Calculations on LuCoC (space group P4_2/mmc, no. 131) with r2SCAN yield a width of the hyperbolic range of photon energy of 0.00 eV, a chroma C* of 5, a lightness L* of 75, a redness a* of 1, a yellowness b* of 5 and a least plasma energy over polarisations of 2.14 eV.

Calculations on VNbCP (space group R3m, no. 160) with PW91 yield a density of states within about 0.2 eV of the Fermi level of 0.577 states/eV per atom and a mean Fermi velocity of 3.500 10⁵ m/s.

With rev-vdW-DF2, we obtain for a nanosheet of rhombohedral CrCl3 (2 layers thick) a net moment of 0.75 μB per atom.

With r²SCAN+rVV10, we obtain for Os2AlSi2 (space group P-3m1, no. 164) a density of 10.60 g/cm³, a cohesive energy of 6.29 eV/atom and a states at Fermi level of 0.57 per eV per atom.